Calculated properties

Formula & Symmetry & Functional & Longest Cs bond length in the first coordination shell [Å] \\
\hline
gamma-cesium lead iodide & Pnma, orthorhombic & HSE06 & 4.469 \\